r²SCANh run on Tl2HfTeO6 (Fm-3m) finished: magnetic moment = 0.00 μB/formula unit
r²SCAN run on Ti2CoIr9 (P4/mmm) finished: magnetic moment = 0.00 μB/formula unit
r²SCAN+rVV10 run on KVCl6 (C2/c) finished: magnetic moment = 0.00 μB/formula unit
r²SCAN run on CuInSiS4 (I-4) finished: magnetic moment = 0.00 μB/formula unit
SCAN run on Ba6Ga2N6H3F (P-1) finished: magnetic moment = 0.00 μB/formula unit
GGA-PBE run on SrCoSO2 (P4/mmm) finished: magnetic moment = 0.00 μB/formula unit
r²SCAN run on Sr2Zr5N8 (C2/m) finished: magnetic moment = 0.00 μB/formula unit
r²SCAN run on Hf2TiVO8 (Cm) (remark: another spin order may be lower) finished: magnetic moment = 1.00 μB/formula unit
r²SCAN+D3(BJ) run on V3S2Se3Te (Cm) (remark: another spin order may be lower) finished: magnetic moment = 2.99 μB/formula unit
r²SCAN run on MgZr3N (Cmcm) finished: magnetic moment = 0.00 μB/formula unit
PBE0 run on rubidium hydroxide (RbOH) (Pnma) finished: magnetic moment = 0.00 μB/formula unit
r²SCAN+rVV10 run on Sr2MgN2 (P21/m) finished: magnetic moment = 0.00 μB/formula unit